r2SCAN+rVV10 run on Bi₂SiO₅ (100) on top of Y₂MoO₆ (100) finished: W_sep = 1.98 J m-2, minimum atom–atom distance between film and substrate = 2.13 Å, interface dipole potential = 0.784 eV
r2SCAN+rVV10 run on As (0001) on top of CuAl (001) finished: W_sep = 1.16 J m-2, minimum atom–atom distance between film and substrate = 2.30 Å, work function difference (film minus the substrate) = 0.000914 eV
r2SCAN+rVV10 run on Zr-terminated Zr₂SnC (0001) with a W (110) overlayer finished: W_sep = 4.68 J m-2, metal–substrate work of adhesion W_a (not exceeding 2σ_metal) = 4.68 J m-2, contact angle θ = 79 degrees, interfacial distance = 2.56 Å
r2SCAN+rVV10 run on IrO₂ (110) on top of ZrS (001) finished: W_sep = 3.06 J m-2, minimum atom–atom distance between film and substrate = 2.02 Å, work function difference (film minus the substrate) = 2.78 eV